DFT results

| Compound | Space group | System | Theory | Remark | Result |
|---|---|---|---|---|---|
| MnCrNb2 | #225 | +1% [001] uniaxial strain | HSE06 | - | wavenumber of the lowest-lying optical phonon at the Brillouin zone centre (negative if imaginary) 230.1 cm^-1 |
| Mg3In4N6 | P-3m1 | - | r²SCAN | - | rigidity modulus 50 GPa; modulus of elasticity in tension 133 GPa |
| potassium hexafluoroaurate (KAuF6) | #148 | - | HSE06 | - | calculated electronic band gap 4.4 eV |
| SnCuBiSe3 | #11 | - | r2SCAN shifted to the HSE06 gap with spin–orbit coupling | - | long-wavelength refractive index 4.77; ε_∞ 22.7; refractive index at 589 nm 4.43; zero-frequency electronic birefringence Δn(0) 1.166; 589 nm birefringence 0.476; direct absorption edge (α = 1 μm⁻¹) 0.85 eV |
| Cu2HfTe3 | Imm2 | - | PET-OMat-S (machine-learned potential) | doubtful: the cell is unstable against strain in DFT | VRH shear modulus G 10.99 GPa; Young's modulus (Voigt–Reuss–Hill average) 30.69 GPa; Poisson's ratio (Voigt–Reuss–Hill average) 0.396; longitudinal sound speed in the polycrystalline material 3.118 km s⁻¹; polycrystalline shear wave velocity 1.293 km s⁻¹; Debye temperature (elastic) 141.8 K |
| RuBiO4 | #14 | - | r²SCAN | - | maximum sphere-projected spin moment 1.26 Bohr magnetons; relative energy of the lowest-lying non-altermagnetic spin structure (lowest altermagnet taken as zero) -8.8 meV per magnetic atom |
| amorphous Si10Ge6S84 | - | - | r2SCAN+D3 | a learned potential made the glass | form. energy -0.201 eV per atom |
| Nb2Ca4O9 | #14 | Nb vacancy (V_Nb), Wyck. 4e, frac. coords [0.33, 0.51, 0.16] | r2SCAN with HSE06 band edges | - | (-3/-5) CTL above the VBM 3.12 eV; (-3/-5) CTL below the CBM 1.83 eV |
| Ga0.19Sb0.34Te0.47 glass | - | - | r2SCAN with HSE06's shift | a learned potential made the glass; this method failed a lab check: Tauc gap, between like materials | calculated optical band gap (Tauc) 0.543 eV |
| BaRhAl4Si2 | P4/mmm | - | r²SCAN | - | ⟨ε_2^inter⟩ (800–2500 nm) 28 |
| AuRuNb2 | #139 | - | r²SCAN | - | calculated E_gap with SO coupling 0.00 eV |
| Zn2Rh2La | #139 | - | r²SCAN | - | ⟨q_Bader⟩(La) 1.60 e; ⟨q_Bader⟩(Rh) -0.82 e; ⟨q_Bader⟩(Zn) 0.02 e |
| ZrSiS–SnS monolayer interface | - | - | r2SCAN+rVV10 | - | work of separation without relaxation 0.332 J m-2; sheet-to-surface distance 3.138 angstrom; work function Φ of the contact 4.830 eV; change in E_vac after adding the 2D layer -0.186 eV |
| CuSmP2 | #139 | - | r2SCAN with spin–orbit coupling | The undoped crystal's own electrons and holes change the coefficient by 10 μV/K or more up to 10²¹ per cm³ at 300 K, up to 10²¹ at 600 K and up to 10²¹ at 900 K, and the second set's often at heavier doping and lower temperature too. Those values, of which some even have their sign reversed, hang on the overlap, and on giving electrons and holes the same relaxation time. r2SCAN can close a real gap. In the DFT code and without spin-orbit coupling, HSE06 gives these bands no gap | thermopower S (undoped, a direction, 300 K) -1 μV/K; thermopower S (undoped, a direction, 600 K) -6 μV/K; thermopower S (undoped, a direction, 900 K) -10 μV/K; Seebeck coefficient along c at zero doping and T = 300 K 10 μV/K; Seebeck coefficient along c at zero doping and T = 600 K 23 μV/K; Seebeck coefficient along c at zero doping and T = 900 K 36 μV/K |
| InSc3O2 | #59 | - | r²SCAN | - | nearest-neighbour Sc–O distance 2.02 angstrom; nearest-neighbour Sc–In distance 3.05 angstrom |
| MnCa3Br8 | #166 | - | r2SCAN+U+rVV10 | - | average electron effective mass 0.76 m0 |